DFT results

Compound, Symmetry, Theory, Result
MnO8RuSr4, Cmmm, r²SCAN+U, density-of-states mass of conduction electrons 13 m₀; effective density of states in the conduction band at room temperature 1.1e+21 per cm³; E(next same-spin CB) − E(lowest CB) 0.00 eV; m_h 0.51 m₀; density-of-states mass m_d* for holes 1.7 m₀; effective density of states in the valence band at room temperature 5.4e+19 per cm³
NaAg2LuF8, I422, r2SCAN, density-of-states mass of conduction electrons 38 m₀; effective density of states in the conduction band at room temperature 5.9e+21 per cm³; E(next same-spin CB) − E(lowest CB) 0.00 eV; density-of-states mass m_d* for holes 38 m₀; effective density of states in the valence band at room temperature 6e+21 per cm³; energy separation to the next valence band of the same spin 0.00 eV
F6RhTi, P-1, r²SCAN+U, density-of-states mass of conduction electrons 4.5 m₀; effective density of states in the conduction band at room temperature 2.4e+20 per cm³; E(next same-spin CB) − E(lowest CB) 0.58 eV; m_h 9.4 m₀; density-of-states mass m_d* for holes 7.8 m₀; effective density of states in the valence band at room temperature 5.4e+20 per cm³
CsHgPuSe3, Cmcm, r²SCAN+rVV10, density-of-states mass of conduction electrons 4.9 m₀; effective density of states in the conduction band at room temperature 2.7e+20 per cm³; E(next same-spin CB) − E(lowest CB) 0.03 eV; opposite-spin CB edge relative to the overall CB minimum 0.22 eV; m_h 1.2 m₀; density-of-states mass m_d* for holes 0.93 m₀
K3PH6, Cmc21, r2SCAN, density-of-states mass of conduction electrons 1.8 m₀; effective density of states in the conduction band at room temperature 5.9e+19 per cm³; energy separation between the two lowest conduction bands 0.00 eV; m_h 2.7 m₀; density-of-states mass m_d* for holes 4.4 m₀; effective density of states in the valence band at room temperature 2.3e+20 per cm³
As2Ca2KRb, P4mm, r²SCAN+rVV10, density-of-states mass of conduction electrons 0.27 m₀; effective density of states in the conduction band at room temperature 3.6e+18 per cm³; energy separation between the two lowest conduction bands 0.90 eV; m_h 2.7 m₀; density-of-states mass m_d* for holes 2.6 m₀; effective density of states in the valence band at room temperature 1e+20 per cm³
K3TaO4, Fmm2, r2SCAN, density-of-states mass of conduction electrons 0.60 m₀; effective density of states in the conduction band at room temperature 1.2e+19 per cm³; energy separation between the two lowest conduction bands 1.82 eV; m_h 8.3 m₀; density-of-states mass m_d* for holes 9.1 m₀; effective density of states in the valence band at room temperature 6.9e+20 per cm³
AgBeBr4K, P2_1/m, r²SCAN+rVV10, density-of-states mass of conduction electrons 0.38 m₀; effective density of states in the conduction band at room temperature 5.9e+18 per cm³; energy separation between the two lowest conduction bands 0.63 eV; m_h 8.8 m₀; density-of-states mass m_d* for holes 12 m₀; effective density of states in the valence band at room temperature 9.9e+20 per cm³
nickel hexafluorosilicate (NiSiF6), R-3, r²SCAN+U, density-of-states mass of conduction electrons 11 m₀; effective density of states in the conduction band at room temperature 8.6e+20 per cm³; E(next same-spin CB) − E(lowest CB) 0.05 eV; opposite-spin CB edge relative to the overall CB minimum 1.77 eV; m_h 6.2 m₀; density-of-states mass m_d* for holes 7.7 m₀
Cl2CuK2O4S, Pnma, r2SCAN, density-of-states mass of conduction electrons 11 m₀; effective density of states in the conduction band at room temperature 9.5e+20 per cm³; E(next same-spin CB) − E(lowest CB) 0.00 eV; opposite-spin CB edge relative to the overall CB minimum 3.56 eV; m_h 2.9 m₀; density-of-states mass m_d* for holes 9.1 m₀
YVO3, P63cm, r²SCAN+U, density-of-states mass of conduction electrons 4.0 m₀; effective density of states in the conduction band at room temperature 2e+20 per cm³; E(next same-spin CB) − E(lowest CB) 0.03 eV; m_h 11 m₀; density-of-states mass m_d* for holes 11 m₀; effective density of states in the valence band at room temperature 9.2e+20 per cm³
CsCuNa2O2, I4/mmm, r2SCAN, density-of-states mass of conduction electrons 1.0 m₀; effective density of states in the conduction band at room temperature 2.7e+19 per cm³; energy separation between the two lowest conduction bands 0.80 eV; m_h 3.5 m₀; density-of-states mass m_d* for holes 13 m₀; effective density of states in the valence band at room temperature 1.2e+21 per cm³